Calculated properties

* C84H16 glass (at.%, 2.822 g/cm3): r2SCAN+rVV10 (remark: a learned potential made the glass; the glass is under strong stress) k_min(300 K) in the Cahill-Pohl model 1.9 W/mK, high-temperature minimum thermal conductivity (Cahill model) 5.5 W/mK, longitudinal acoustic (LA) sound velocity v_LA 14.7 km/s, transverse sound velocity 8.89 km/s
* NiAl2TeO6 (space group C2/c, no. 15): r2SCAN+U K_0 121 GPa
* Sr2GeTe4 (space group Ama2, no. 40): r2SCAN+rVV10 centre of gravity of the occupied Te 5p states with respect to the top of the valence band -1.66 eV
* Mn5B6 (space group Cmmm, no. 65): PBEsol maximum atomic magnetic moment μ_max 1.57 Bohr magnetons, μ_0M_s 0.71 T, absolute DOS spin polarization at E_F 23 %, FM stabilisation energy against the most favourable competing order -8 meV per magnetic atom
* IrCoGa2 (space group P4/mmm, no. 123): PBEsol DOS within ~0.2 eV of E_F 0.412 states/eV per atom, average Fermi velocity 3.700 10⁵ m/s, spin polarization near the Fermi level 7.82 %, G_H 84.22 GPa, Young's modulus E in the Hill approximation 223.7 GPa, C11 304.6 GPa
* C32H26CoF6N2O6 (space group P-1, no. 2): r2SCAN+rVV10 E_hull 281 meV per atom, cohesion energy 5.07 eV atom⁻¹, density 1.65 g/cc
* YRh2IrC (space group P4/mmm, no. 123): r2SCAN electric field gradient V_zz at Y 1.89 ×10²¹ V/m², EFG asymmetry (Y) 0.00, electric field gradient V_zz at C -1.16 ×10²¹ V/m², EFG asymmetry (C) 0.00
* FePtNi (space group I4mm, no. 107), +2.4% (110) biaxial strain: PBEsol lowest optical phonon frequency at Γ (imaginary shown as negative) 110.9 cm^-1
* MoTe2 (space group P-6m2, no. 187): r2SCAN + spin-orbit coupling (remark: The undoped crystal's own electrons and holes change the coefficient by 10 μV/K or more up to 10¹⁹ per cm³ at 900 K, and the second set's often at heavier doping and lower temperature too. Those values hang on the gap, and on giving electrons and holes the same relaxation time. r2SCAN usually makes a gap too narrow. HSE06 gives these bands a gap of 1.17 eV) 600 K intrinsic carrier concentration 3.6e+16 cm⁻³, 900 K intrinsic carrier concentration 1.5e+18 cm⁻³
* Pd2InF8 (space group C2/m, no. 12), uniaxial [010] strain of +1%: PET-MAD-S 1.6 (machine-learned potential) (remark: without LO-TO splitting) highest Γ-point phonon frequency 581 cm^-1
* Y2Co2NiB6 (space group Cmmm, no. 65): r2SCAN average volume per atom 10.4 A^3/atom
* Ni2AuSn4 (space group R-3m): r2SCAN (remark: without LO-TO splitting) highest Γ-point phonon frequency 202 cm^-1